## TmNi2Sn (Fm-3m, no. 225)
r²SCAN, quasi-harmonic to first order results
direction-averaged linear expansion coefficient αL(300 K) computed with the r2SCAN functional: 16.8 ×10⁻⁶ K⁻¹
r2SCAN average linear TEC in the range 300–1000 K: 17.2 ×10⁻⁶ K⁻¹
r2SCAN Grüneisen parameter γ at 300 K: 2.53
r2SCAN thermal pressure coefficient at 300 K: 6.41 MPa/K